DFT results

KTlF2 (space group P21/m) was studied in r2SCAN shifted to the HSE06 gap, where its direct absorption onset at α = 1 μm⁻¹ equals 4.17 eV, its calculated optical absorption onset relative to Eg equals 0.17 eV, its direct absorption onset at α = 10 μm⁻¹ equals 4.53 eV, its direct absorption coefficient at 589 nm equals 0.00 per μm and its ideal PCE at 0.5 μm absorber thickness (direct transitions only) equals 0.0 %.
KTlBr2 (space group No. 123) was studied in r2SCAN+rVV10, where its Pugh's ductility index (B/G) equals 2.55, its longitudinal speed of sound equals 2.53 km/s, its transverse sound velocity equals 1.29 km/s, its mean sound velocity vm equals 1.44 km/s, its Debye temperature θD equals 131 K and its minimum phonon thermal conductivity equals 0.26 W/m-K.
Ta3MgN (space group No. 63) was studied in DFT (PBEsol), where its θD from the mean sound velocity equals 376.4 K.
As measured, unstrained Mg2SiO4 (forsterite, Pnma) has a band gap of 7.8 eV. magnesium orthosilicate (space group No. 164) (-2.25% strain applied along the [1-100] axis) was studied in HSE12s, where its calculated min. direct gap equals 7.133 eV and its median optical transition energy equals 14.90 eV.
RbAg2ZrBr8 (space group No. 2) was studied in r2SCAN+rVV10, where its NN Ag–Br separation equals 2.58 Å, its NN Zr–Br separation equals 2.62 Å and its NN Rb–Br separation equals 3.39 Å.
Hg3HfS2Cl6 (space group No. 14) was studied in HSE06 hybrid DFT, where its calculated energy band gap equals 4.04 eV.
Within r2SCAN meta-GGA, Nb4InB2As (space group No. 187) is found to have an absorption cross section per unit volume of a small sphere in water from 400 to 700 nm of 11 μm²/μm³ and an absorption cross section per unit volume of a small sphere in water from 700 to 1350 nm of 4.7 μm²/μm³.
Within r2SCAN meta-GGA, Sc6TeSe2S3 (space group No. 12) (remark: metallic, and in good metals electrons carry most of the heat) is found to have a Pugh's ductility index (B/G) of 1.85, a longitudinal speed of sound of 5.87 km/s, a transverse sound velocity of 3.29 km/s, a mean sound velocity vm of 3.67 km/s, a Debye temperature θD of 403 K and a minimum phonon thermal conductivity of 0.95 W/m-K.
Within r2SCAN meta-GGA, benitoite-type BaTiSi3O9 is found to have an E_f of -3.20 eV per atom.
Rh2ZnGa (space group P4/mmm) was studied in HSE06 hybrid DFT, where its wavenumber of the lowest-lying optical phonon at the Brillouin zone centre (negative if imaginary) equals 131.8 cm-1.
MnNiSeS3 (space group No. 8) was studied in PBEsol+DMFT, where its largest screened d-shell local moment in the paramagnetic phase equals 2.677 μB and its max. instantaneous d moment equals 3.014 μB.
HfTiNbPd (space group P4mm) was studied in SevenNet-0 (machine-learned potential) (remark: doubtful: it relaxed to a cell whose proportions differ from the given one's by over 8%), where its V/N equals 17.9 Å³/atom.
yttrium tetraboride (space group No. 127) was studied in HSE06+SOC, where its thermoelectric power of the undoped crystal at 300 K with density-of-states scattering equals 3 uV/K, its thermoelectric power of the undoped crystal at 600 K with density-of-states scattering equals 0 uV/K and its thermoelectric power of the undoped crystal at 900 K with density-of-states scattering equals -5 uV/K.
RhOF (space group Pmmn) (at 300 K) was studied in r2SCAN+rVV10, where its phonon frequency below which 50% of the heat is carried for a grain size of 100 nm equals 147 cm-1 and its phonon frequency below which 90% of the heat is carried for a grain size of 100 nm equals 247 cm-1.
Within AM05, antiperovskite Mn3PtN (space group No. 221) (remark: not the ground state) is found to have a net spin moment of 1.94 μ_B/atom.
Within PBEsol+DMFT, the point defect Y_Hf in HfCrPt6 (space group No. 123) (sublattice concentration 1/4) is found to have a largest screened d-shell local moment in the paramagnetic phase of 3.758 μB and a max. instantaneous d moment of 3.948 μB.
The point defect In_Al in Ti3ZnAl (space group No. 15) (sublattice concentration 1/6) was studied in MACE-MPA-0 (machine-learned potential), where its substitution energy equals 0.54 eV.
YZr2Ga9 (space group No. 123) was studied in r2SCAN meta-GGA (remark: metallic, and in good metals electrons carry most of the heat), where its Pugh's ductility index (B/G) equals 2.36, its longitudinal speed of sound equals 4.55 km/s, its transverse sound velocity equals 2.37 km/s, its mean sound velocity vm equals 2.65 km/s, its Debye temperature θD equals 303 K and its minimum phonon thermal conductivity equals 0.76 W/m-K.
Within rVV10, W3Se4Te2 (space group P-3m1) (on the lattice of Zr3Se4Te2) (remark: without LO-TO splitting) is found to have a top zone-centre optical mode of 185 cm-1.
The point defect Sb_As in La2AsSe (space group No. 141) (sublattice concentration 1/8) was studied in r2SCAN meta-GGA, where its a equals 6.173 Å, its cell parameter along the c axis equals 12.37 Å, its average distance from the dopant site to its 6 nearest neighbors equals 3.161 Å and its relative change in volume per atom equals 1.226 %.
Fe6BSi2 (space group No. 189) was studied in PET-OMat-S (machine-learned potential), where its elastic stiffness coefficient c44 equals 118.3 GPa, its polycrystalline Poisson's ratio ν (Hill average) equals 0.303, its longitudinal sound speed in the polycrystalline material equals 6.603 km/s, its polycrystalline shear wave velocity equals 3.508 km/s and its θD from the mean sound velocity equals 529.6 K.
Within r2SCAN meta-GGA, Hf4AlC3 (space group No. 194) is found to have a pressure dependence ∂νi/∂P of the highest-frequency vibration of 3.7 cm-1/GPa, a Gruneisen parameter of the highest phonon mode of 1.01, a minimum mode Grüneisen parameter γ_min (ω ≥ 50 cm-1) of 0.8 and a bulk modulus (K) of 177 GPa.
Within r2SCAN+rVV10, CaPtBi2 (space group P4/nmm) is found to have a bare intraband plasma frequency ħω_p of 5.11 eV, a lowest bare plasma energy over all polarisations of 2.57 eV, an energy of the lowest-lying plasmon of 12.72 eV, a LSPR quality factor −ε′/ε″ (λ = 633 nm) of 1.3, an absorptance averaged over the solar spectrum in the opaque limit of 31 % and a fraction of daylight transmitted by a 10-nm-thick film of 43 %.
Within r2SCAN+rVV10 with HSE06 band edges, the point defect Vac_Au in K3Au3Sb2 (space group No. 166) is found to have a trap level Et − Ev (+/0) of 0.60 eV, a trap depth Ec − Et (+/0) of 0.80 eV, a trap level Et − Ev (0/-) of 0.71 eV and a trap depth Ec − Et (0/-) of 0.68 eV.